Computed values

| Crystal | Space group | Method | Result |
|---|---|---|---|
| Ge1 O1 Ti3 | Pm-3m, No. 221 | r²SCAN+rVV10 | unit cell volume (5 atoms) 68.05 Å³ |
| C1 Mn6 N1 Zn2 | Fm-3m, No. 225 | DFT (LDA) | unit cell volume 408.2 Å³; number of atoms in the cell 40 |
| Ca2PdAuP2 | Amm2 | HSEsol | unit cell volume (Z = 2) 238.5 Å³ |
| Cd3 Mg3 S2 Te4 | P3m1, No. 156 | PET-OMat-S (machine-learned potential) | unit cell volume 378.9 Å³; number of formula units Z 1 |
| Al1 Ga1 N1 P1 | R3m, No. 160 | MACE-MPA-0 (machine-learned potential) | unit cell volume (hexagonal axes) 190.7 Å³; number of formula units Z 3; volume per atom 15.89 Å³ |
| In7 P5 Sb2 | R3m, No. 160 | DFT-HSE06 | unit-cell volume (hexagonal axes) 1183 Å³; number of formula units Z 3 |
| Ge8 N1 Sb15 Zn8 | C2, No. 5 | HSEsol | unit cell volume (Z = 2) 1683 Å³; volume per atom 26.30 Å³ |
| Nb1 V8 | I4/mmm, No. 139 | MACE-MPA-0 (machine-learned potential) | unit-cell volume (Z = 2) 249.8 Å³ |
| MoSbO5 | P21/c | r²SCAN+U | conventional cell volume 350.3 Å³; number of formula units Z 4 |
| Al1 Mn1 Si1 | Pnma, No. 62 | MACE-MPA-0 (machine-learned potential) | volume of the conventional unit cell 142.6 Å³; number of formula units Z 4; volume per atom 11.88 Å³ |
| BiSbTe2 | P3m1 | vdW-DF-cx | unit cell volume (Z = 3) 392.1 Å³; volume per atom 32.67 Å³ |
| Co2 Ta1 | Fd-3m, No. 227 | AM05 | volume of the conventional unit cell (Z = 8) 291.3 Å³ |
| Nb2 Ru9 Ta1 | P-3m1, No. 164 | DFT-PBEsol | unit cell volume 171.2 Å³; number of formula units Z 1 |
| S2 Se1 Te1 Zn4 | Pm, No. 6 | PBEsol+D3(BJ) | volume of the unit cell 170.6 Å³; number of atoms in the cell 8 |
| Al3 Cu1 Y3 Zn2 | P-62m, No. 189 | DFT-HSE06 | conventional cell volume (9 atoms) 180.0 Å³; volume per atom 20.00 Å³ |
| Sn5Ge3O8 | Imm2 | r²SCAN+rVV10 | unit-cell volume (32 atoms) 508.8 Å³ |
| Al1 Se1 | C2/m, No. 12 | PET-MAD-S 1.6+D3(BJ) (machine-learned potential) | cell volume V (8 atoms) 209.4 Å³ |
| ScAl2N3 | P3m1 | DFT-PBEsol | conventional cell volume (Z = 1) 70.22 Å³ |
| Cd4 Mg3 S6 Se1 | R3m, No. 160 | DFT-r2SCAN | unit-cell volume (hexagonal axes, Z = 3) 1038 Å³; volume per atom 24.71 Å³ |
| TaSe2 | Fmm2 | HSE06+D3(BJ) | volume of the conventional unit cell 248.7 Å³; number of atoms in the cell 12 |
| Ag1 Sb1 | I4$_{1}$/amd, No. 141 | PET-OMat-S (machine-learned potential) | volume of the unit cell 185.0 Å³; number of formula units Z 4 |
| In1 Sc1 Te3 | R3m, No. 160 | vdW-DF-cx | cell volume V (hexagonal axes) 450.2 Å³; number of atoms in the cell 15 |
| Mo6 Ta1 | Fmmm, No. 69 | DFT-r2SCAN | volume of the conventional unit cell 445.8 Å³; number of formula units Z 4 |
| CuPt-ordered GaAlAs2 | R3m | DFT-r2SCAN | unit cell volume (hexagonal axes, 12 atoms) 273.9 Å³ |